DFT results

We ran PET-MAD-S 1.6 (machine-learned potential) on BaPtH2 in R-3m, rhombohedral and found that its volume of the conventional unit cell (hexagonal axes, Z = 3) is 221.1 Å³.
When Ti2S3 in Cmc21 is calculated with r²SCAN, the cell volume (40 atoms) is 701.6 Å³ and the volume per atom is 17.54 Å³.
We ran r2SCAN+rVV10 on CaNi2As2 in I4/mmm, tetragonal and found that its unit cell volume is 161.2 Å³, its number of atoms in the cell is 10 and its volume per atom is 16.12 Å³.
When Hg3HfTe2Cl6 in P21/c, monoclinic is calculated with r2SCAN+rVV10, the unit cell volume is 694.1 Å³, the number of formula units Z is 2 and the volume per atom is 28.92 Å³.
We ran vdW-DF3-opt2 on PtGe2 in Pnnm and found that its unit cell volume is 106.8 Å³, its number of formula units Z is 2 and its volume per atom is 17.80 Å³.
We ran MACE-MPA-0 (machine-learned potential) on CsRbRuCl4Br2 in I-4m2, tetragonal and found that its volume of the unit cell (18 atoms) is 598.2 Å³ and its volume per atom is 33.24 Å³.
We ran LDA on In2GaSb3 in I-4m2, tetragonal and found that its unit-cell volume (12 atoms) is 380.2 Å³.
We ran PET-MAD-S 1.6 (machine-learned potential) on Sr2PdGe in Amm2, orthorhombic and found that its conventional cell volume is 230.7 Å³, its number of atoms in the cell is 8 and its volume per atom is 28.83 Å³.
We ran PBEsol on BaSeO3 in P21/m, monoclinic and found that its volume of the unit cell is 170.3 Å³, its number of atoms in the cell is 10 and its volume per atom is 17.03 Å³.
We ran PBEsol on higher manganese silicide Mn4Si7 and found that its cell volume is 510.4 Å³ and its number of atoms in the cell is 44.
When SrNiAu2 in R3m, rhombohedral is calculated with PET-OMat-S (machine-learned potential), the conventional cell volume (hexagonal axes, Z = 3) is 274.6 Å³.
When LiScZnP2 in P3m1, trigonal is calculated with r²SCAN, the unit cell volume (Z = 1) is 83.95 Å³.
When YRhPtAu in Pmmm, orthorhombic is calculated with MS-B86bl, the volume of the unit cell (4 atoms) is 68.98 Å³ and the volume per atom is 17.25 Å³.
When SrMgZnIn2 in I-4m2, tetragonal is calculated with PBEsol+D3(BJ), the unit cell volume is 240.0 Å³, the number of formula units Z is 2 and the volume per atom is 24.00 Å³.
When Fe3GaAl2 in P4/mmm, tetragonal is calculated with PBEsol, the cell volume (6 atoms) is 69.29 Å³.
We ran r²SCAN on WFe2B2 in P4/mbm, tetragonal and found that its unit cell volume is 195.4 Å³ and its number of formula units Z is 4.